{"compound": "FeBr3", "space_group": "R-3c", "method": "r²SCAN+U+rVV10", "unit-cell volume (hexagonal axes, Z = 6) [Å³]": 610.8}
{"compound": "TcAl15C8", "space_group": "P3m1", "method": "r²SCAN", "conventional cell volume [Å³]": 313.4, "number of atoms in the cell": 24}
{"compound": "Ir2In2B", "space_group": "Immm", "method": "PET-MAD-S 1.6 (machine-learned potential)", "volume of the conventional unit cell (Z = 2) [Å³]": 158.1, "volume per atom [Å³]": 15.81}
{"compound": "TaNbTiN3", "space_group": "Amm2", "method": "r²SCAN", "volume of the unit cell [Å³]": 126.0, "number of atoms in the cell": 12, "volume per atom [Å³]": 10.50}
{"compound": "CsSn9Se18", "space_group": "P-3m1", "method": "r²SCAN+rVV10", "cell volume V (28 atoms) [Å³]": 1004}
{"compound": "Na3As-type Li3P", "method": "WC", "unit cell volume (Z = 2) [Å³]": 118.8}
{"compound": "filled skutterudite PrRu4P12", "method": "vdW-DF-cx", "unit-cell volume (Z = 2) [Å³]": 522.6}
{"compound": "PtZn2Ag2", "space_group": "Cm", "method": "r²SCAN", "volume of the unit cell [Å³]": 153.4, "number of atoms in the cell": 10}
{"compound": "Ca4Bi2O", "space_group": "I4/mmm", "method": "GGA-PBEsol", "conventional cell volume [Å³]": 361.3, "number of atoms in the cell": 14}
{"compound": "CdHgBi2As2", "space_group": "Pm", "method": "optPBE-vdW", "volume of the conventional unit cell [Å³]": 177.8, "number of formula units Z": 1}
{"compound": "ordered GaP0.4As0.6", "space_group": "Cm", "method": "GGA-PBEsol", "unit cell volume [Å³]": 431.7, "number of atoms in the cell": 20}
{"compound": "Au3Ga", "space_group": "Pmmn", "method": "r²SCAN", "unit cell volume [Å³]": 138.6, "number of formula units Z": 2, "volume per atom [Å³]": 17.33}